Simulation summary

[r2SCAN+rVV10] C12H16CuN2O8 (P-1): magnetization = 0.035 T
[SevenNet-0 (machine-learned potential)] Ni1 S6 Ta3 (P6322), Ni_S× defect, supercell size: 40 atoms, reference: pure elements: formation energy E_f = 2.33 eV
[DFT-PBEsol] α-SrSiO3 (C2/c), -0.5% biaxial strain in the (010) plane: elastic strain energy = 0.404 meV per atom, average in-plane stress (σxx + σyy)/2 (tensile > 0) = -0.723 GPa
[r2SCAN+rVV10] Bi3 Cu1 Gd5 (P63/mcm): density of states at the Fermi energy including spin-orbit interaction = 0.36 per eV per atom
[DFT (r2SCAN)] Mg5 Sc6 Tl1 (Cmmm): Sc 3d contribution to N(EF) in states per eV per Sc atom = 1.25, Tl 6s contribution to N(EF) in states per eV per Tl atom = 0.009, Tl 6p contribution to N(EF) in states per eV per Tl atom = 0.22
[DFT (r2SCAN)] Hf1 Ir4 Mg3 (P4/mmm): volume per atom = 15.3 Å^3/atom
[r2SCAN+rVV10] Ag2 Ge1 Mg1 Te4 (I-42m): Ge–Te nearest-neighbor distance = 2.61 angstrom, Ag–Te nearest-neighbor distance = 2.75 angstrom, Mg–Te nearest-neighbor distance = 2.83 angstrom
[DFT (r2SCAN)] Ag3 Al2 Y1 (Cmmm): intraband plasma frequency = 5.31 eV, rms Fermi velocity ⟨v_F²⟩^(1/2) = 7.45 ×10⁵ m/s, resistivity–mean free path product (ρλ) = 13.8 ×10⁻¹⁶ Ω m², minimum plasma frequency = 5.02 eV, maximum plasma energy ħω_p = 5.65 eV, resistivity–mean free path product along the best axis = 12.6 ×10⁻¹⁶ Ω m²
[DFT (r2SCAN)] F1 O9 Sc1 Se2 Zr5 (Pmm2): magnetic moment per atom = 0.00 μB per atom
[r2SCAN+rVV10] Ag1 Ba1 F1 Se1 (P4/nmm): formation energy per atom = -2.30 eV/atom
[r2SCAN+rVV10] stannane (SnH4) (C2/c): m*_DOS (electrons) = 1.5 m0, CB effective density of states at 300 K = 4.5e+19 per cm³, energy offset of the second conduction band from the first = 0.10 eV, effective mass (holes) = 1.5 m0, hole DOS mass mdh = 5.3 m0, 300 K effective density of valence-band states NV = 3.1e+20 per cm³
[hybrid DFT (HSE06)] NH4Y(C2O4)(SO4)·H2O (P21/c), V_H defect: (0/+) level relative to the valence band maximum = 1.83 eV, (0/+) level's depth below the conduction band minimum = 3.39 eV, (−/0) level relative to the valence band maximum = 2.44 eV, (−/0) level's depth below the conduction band minimum = 2.79 eV